Calculated properties

According to MACE-MPA-0 (machine-learned potential), Fe3W [#221] has a cell volume of 46.48 Å³ and a number of formula units Z of 1.
At the PBEsol level, CdTi2O5 [Cmcm] shows a unit cell volume of 463.0 Å³ and a number of formula units Z of 4.
According to r2SCAN+rVV10, InSnBSe5 [#1] has a volume of the unit cell of 1148 Å³ and a number of formula units Z of 6.
At the r²SCAN level, Zn2SiO4 (zinc orthosilicate) [#121] shows a unit cell volume (14 atoms) of 172.7 Å³.
According to EAM (force field), MgTi [#187] has a cell volume V of 120.2 Å³ and a number of formula units Z of 3.
According to HSE06, Mg3Sc2O6 [C2/m] has a unit-cell volume of 237.8 Å³ and a number of formula units Z of 2.
According to HSE06, MgScAlO4 [#160] has a conventional cell volume (hexagonal axes) of 225.1 Å³, a number of atoms in the cell of 21 and a volume per atom of 10.72 Å³.
At the WC level, GeN [Pnnm] shows a unit cell volume (8 atoms) of 118.8 Å³.
At the PET-OMAD-S (machine-learned potential) level, YMoN3 [#11] shows a volume of the conventional unit cell of 151.4 Å³ and a number of atoms in the cell of 10.
According to GFN1-xTB (tight binding), In2GaP2As [#119] has a volume of the unit cell (Z = 2) of 302.2 Å³.
According to optB86b-vdW, La2ZrS5 [#62] has a volume of the conventional unit cell of 691.2 Å³ and a number of atoms in the cell of 32.
According to r²SCAN, In2Sb2B3N7 [#44] has a conventional cell volume of 320.0 Å³ and a number of atoms in the cell of 28.
At the HSE06 level, ZrCoHg [#189] (remark: doubtful) shows a volume of the unit cell (Z = 3) of 163.2 Å³.
At the PET-OMat-S (machine-learned potential) level, NiAg2Sn2 [#187] shows a unit cell volume of 97.97 Å³, a number of formula units Z of 1 and a volume per atom of 19.59 Å³.
At the r²SCAN level, La2SiO4 [#14] shows a unit-cell volume (Z = 4) of 478.0 Å³.
According to PBEsol, Ti2Ru3IrCo2 [#25] has a cell volume V of 103.5 Å³ and a number of atoms in the cell of 8.
According to r²SCAN, Ti2RuNiBi2 [I-42d] has a conventional cell volume of 463.7 Å³, a number of atoms in the cell of 24 and a volume per atom of 19.32 Å³.
At the HSE06 level, MnGaO3 [#4] shows a cell volume (40 atoms) of 419.6 Å³.
According to r²SCAN, Rb2Ba2O3 [#166] has a unit cell volume (hexagonal axes) of 514.3 Å³ and a number of atoms in the cell of 21.
At the PBEsol level, ZrTa2Hf3 [#123] shows a volume of the unit cell of 120.8 Å³ and a number of atoms in the cell of 6.
At the r2SCAN+rVV10 level, VO2Cl (vanadium dioxychloride) [#46] shows a volume of the conventional unit cell (16 atoms) of 249.1 Å³.
At the r²SCAN level, Li3NbO4 (trilithium niobate) [#42] shows a volume of the conventional unit cell of 288.0 Å³ and a number of atoms in the cell of 32.
According to r²SCAN, Cr2TaNbC4 [#10] has a cell volume of 81.53 Å³, a number of formula units Z of 1 and a volume per atom of 10.19 Å³.
At the r2SCAN+rVV10 level, Zr2NCl2 [#164] shows a cell volume of 89.40 Å³ and a number of formula units Z of 1.
At the r²SCAN level, SrZrF6 (strontium hexafluorozirconate) [#166] shows a volume of the unit cell (hexagonal axes) of 340.1 Å³ and a number of atoms in the cell of 24.
At the r2SCAN+rVV10 level, In2O3 (indium sesquioxide) [#62] shows a unit cell volume (Z = 4) of 232.6 Å³.
At the LDA level, PtTeSe4 [#12] shows a volume of the unit cell (Z = 2) of 272.5 Å³ and a volume per atom of 22.71 Å³.
According to LDA, La5LuIn2N2 [#139] has a volume of the unit cell (20 atoms) of 486.3 Å³.
According to PET-MAD-S 1.6 (machine-learned potential), Hf3TiN4 [#139] has a unit cell volume (16 atoms) of 178.9 Å³ and a volume per atom of 11.18 Å³.
According to r²SCAN, RbPtAs [P21/c] has a unit cell volume of 337.0 Å³ and a number of formula units Z of 4.
At the r2SCAN+rVV10 level, C16H12CuN4O4 [#15] shows a unit cell volume of 1449 Å³ and a number of atoms in the cell of 148.
At the r²SCAN level, La3Mn2Ga9 [#71] shows a cell volume (Z = 2) of 557.5 Å³.